Computed values

crystal	symmetry	method	remark	net moment [μB/formula unit]
L11 silver antimony telluride	-	PBE	-	0.00
V3CoN2	P63/mmc	r²SCAN	doubtful; another spin order may be lower	2.14
Zr8FeCoZn2	I4/mmm	HSE06	another spin order may be lower	1.99
monoclinic Ca2MnN2	C2/m, no. 12	PBEsol	-	0.00
cubic Ti3Zn2N	P4132, no. 213	r²SCAN	-	2.28
triclinic Mg6Cd6Sn12BiP23	P1, no. 1	HSEsol	-	0.00
hexagonal Co3Cu	P-6m2, no. 187	LDA	another spin order may be lower	4.52
Ba2Zn2Sb3As	I4mm	r2SCAN+rVV10	-	0.00
orthorhombic Li4Y3Ga4	Immm, no. 71	PBE	-	0.00
hexagonal Pd2SbTe	P-6m2, no. 187	r2SCAN+rVV10	-	0.00
orthorhombic Ba3AlS4Cl	Pnma, no. 62	r²SCAN	-	0.00
tetragonal MnPt2Co	I4/mmm, no. 139	r²SCAN	not the ground state	6.26